Simulation summary

r2SCANh predicts that beta-BiAsO4 has a unit-cell volume of 301.2 Å³, a number of atoms in the cell of 24 and a volume per atom of 12.55 Å³.